Calculated properties

r²SCAN predicts that Ti2GaAl6 (C2/m) has a nearest neighbours (Al–Al) of 2.62 Å and a nearest neighbours (Ti–Ga) of 2.66 Å.
HSE06 with spin–orbit coupling gives holes in orthorhombic mercury(II) oxide a Seebeck coefficient at 600 K (doping 1e+18 per cm³) of 753 μV/K, a Seebeck coefficient at 600 K (doping 1e+19 per cm³) of 555 μV/K, a Seebeck coefficient at 600 K (doping 1e+20 per cm³) of 359 μV/K and a Seebeck coefficient at 600 K (doping 1e+21 per cm³) of 174 μV/K.
PET-OMAD-S (machine-learned potential) predicts that Li2BaSe2 (I4/mmm) has an elastic constant C44 of 20.41 GPa, a Poisson's ratio (Hill average) of 0.248, a longitudinal speed of sound in a polycrystal of 3.885 km/s, a transverse speed of sound in a polycrystal of 2.249 km/s and an elastic Debye temperature of 263.9 K.
r²SCAN gives InRuSc2 (P4/mmm) a plasma frequency of 4.33 eV, a rms Fermi velocity of 6.70 ×10⁵ m/s, a resistivity times mean free path of 18.2 ×10⁻¹⁶ Ω m², a lowest plasma frequency of 3.71 eV, a highest plasma frequency of 5.35 eV and a resistivity times mean free path along best axis of 12.4 ×10⁻¹⁶ Ω m².
r²SCAN predicts that Zn5Rh6Y (Immm) has a calculated band gap of 0.00 eV.
r2SCAN+rVV10 gives Pnma Ni2Si(100) on Fm-3m ScN(100) a shortest distance across of 1.89 Å and an interface dipole of 1.16 eV.
r2SCAN+SOC gives the (010) surface of Mg2Cd3S2Se3 (Cm) (8.4 Å film) (remark: doubtful: it includes the strain energy of another functional's geometry) a surface energy of 0.46 J/m².
r²SCAN predicts that BaCo2Ge2 (I4/mmm) (remark: metallic, and in good metals electrons carry most of the heat) has a bulk over shear modulus of 1.62, a longitudinal sound speed of 4.01 km/s, a transverse sound speed of 2.33 km/s, a mean sound speed of 2.59 km/s, a Debye temperature of 283 K and a minimum lattice thermal conductivity of 0.65 W/(m K).